Computed values

PBEsol+SOC gives VZnBr₄ (C2/m, No. 12) (remark: not the ground state) a largest spin moment on one atom of 2.584 μB and a largest orbital moment on one atom, in size of 0.013 μB. r2SCAN+rVV10 predicts that Fr₃Cu₃Ta₂S₈ (C2, No. 5) has an energy of formation of -1.14 eV per atom. r2SCAN+rVV10 gives the (40-1) surface of As2TeSe2 (C2/m) a surface energy of 0.28 J/m². r2SCAN predicts that Ca₃ZrTa₃N₈ (R-3m, No. 166) has a states at the Fermi level of 0.15 per eV per atom. r2SCAN+U gives NaCeTi₂O₆ (R32, No. 155) a volume of 11.4 Å³ per atom. r2SCAN+rVV10 predicts that Cs₂TaSI₅ (I4mm, No. 107) has an electron density of states mass of 1.7 m_e, an effective density of conduction states at 300 K of 5.8e+19 per cm³, a distance to the next conduction band of 0.89 eV, a hole mass of 1.2 m_e, a hole density of states mass of 2.4 m_e and an effective density of valence states at 300 K of 9.5e+19 per cm³. r2SCAN predicts that LaMg₈Pd₄ (I4/mmm, No. 139) has a states at the Fermi level of 0.49 per eV per atom. HSE06 gives valence-band holes in PrOBr (P4/nmm, No. 129) a highest power factor over relaxation time (300 K) of 33 ×10¹⁰ W/(m K² s), a highest power factor over relaxation time (600 K) of 64 ×10¹⁰ W/(m K² s) and a highest power factor over relaxation time (900 K) of 85 ×10¹⁰ W/(m K² s).